r²SCAN and r²SCAN+rVV10 gives WCl6 in P-3m1 an ε(0) of 6.9. r²SCAN and r²SCAN+rVV10 predicts that GeSeS in P2_1/c, #14 has an ε(0) of 7.4. DFT-r2SCAN predicts that PbZrO4 in I41md has an ε(0) of 26.9. DFT-r2SCAN gives SrLa2Ta2N6 in I4/mmm an ε(0) of 64.3.